Crystal & Symmetry & Functional & Remark & Result \\
\hline
Ca$_2$Co$_2$Ga$_3$ & C2/m, no. 12 & r2SCAN & - & unit cell volume (Z = 2) 258.3 Å³; volume per atom 18.45 Å³ \\
V$_3$Re$_3$FeSi & R3m, no. 160 & r2SCAN & - & unit cell volume (hexagonal axes) 313.4 Å³; number of formula units Z 3 \\
Al$_4$AsPN$_2$ & P-42m, no. 111 & PET-OMAD-S (machine-learned potential) & - & unit cell volume 121.9 Å³; number of atoms in the cell 8 \\
NbV$_2$O$_6$ & Cmcm, no. 63 & r²SCAN+U & - & unit cell volume (Z = 4) 503.6 Å³ \\
hexagonal La2O3 & P-3m1 & optB88-vdW & - & unit cell volume 82.71 Å³; number of formula units Z 1 \\
ZrNbB$_2$ & Amm2, no. 38 & r2SCAN & - & unit cell volume (8 atoms) 99.60 Å³ \\
ZnIn$_2$Se$_4$ & P-42m, no. 111 & PBEsol & - & unit cell volume 185.9 Å³; number of formula units Z 1 \\
Ca$_2$Si$_3$ & Immm, no. 71 & MACE-MPA-0 (machine-learned potential) & - & unit cell volume (10 atoms) 206.1 Å³; volume per atom 20.61 Å³ \\
La$_3$Ni$_7$Ga$_4$ & C2/m, no. 12 & r2SCAN & - & unit cell volume 467.0 Å³; number of atoms in the cell 28 \\
As2AlB3N6 & P3m1 & PBE+D3(BJ) & - & unit cell volume (Z = 1) 130.4 Å³ \\
anti-Ruddlesden-Popper Sr$_4$Sb$_2$O & I4/mmm, no. 139 & r²SCAN+rVV10 & - & unit cell volume (14 atoms) 422.9 Å³; volume per atom 30.21 Å³ \\
Re3Ge & Pm-3n & r2SCAN & - & unit cell volume (8 atoms) 117.3 Å³; volume per atom 14.66 Å³ \\
In3Ga5NAs7 & P1 & PBEsol & - & unit cell volume (16 atoms) 336.4 Å³; volume per atom 21.03 Å³ \\
PtNiCu$_2$ & I-4m2, no. 119 & r²SCAN+rVV10 & - & unit cell volume (8 atoms) 96.87 Å³ \\
AlBa$_2$NbO$_6$ & P4/mmm, no. 123 & PBEsol & - & unit cell volume (Z = 1) 126.8 Å³ \\
hexagonal Al$_4$SiC$_4$ & - & r²SCAN+rVV10 & - & unit cell volume (18 atoms) 201.1 Å³; volume per atom 11.17 Å³ \\
MnCrPt6 & P4/mmm & LDA & - & unit cell volume (8 atoms) 113.0 Å³ \\
Al$_2$Si$_2$O$_7$ & C2/m, no. 12 & r²SCAN+D3(BJ) & - & unit cell volume (22 atoms) 213.3 Å³; volume per atom 9.693 Å³ \\
CoNi$_2$Si$_6$ & P-3m1, no. 164 & PBE & - & unit cell volume (9 atoms) 117.9 Å³ \\
MgCu$_4$In & F-43m, no. 216 & r2SCAN & - & unit cell volume 341.0 Å³; number of formula units Z 4 \\
CaCo$_2$S$_4$ & Fd-3m, no. 227 & WC & - & unit cell volume (Z = 8) 1002 Å³ \\
CuPt-ordered Ga$_2$AsP & - & r2SCAN & - & unit cell volume (hexagonal axes) 257.6 Å³; number of formula units Z 3 \\
Sc$_5$Si$_2$Te$_2$ & Cmce, no. 64 & PET-OMat-S (machine-learned potential) & - & unit cell volume (Z = 4) 773.6 Å³; volume per atom 21.49 Å³ \\
FeCoPt2B4 & Pm & SevenNet-l3i5 (machine-learned potential) & doubtful: it relaxed to a cell whose proportions differ from the given one's by over 8% & unit cell volume 77.54 Å³; number of formula units Z 1 \\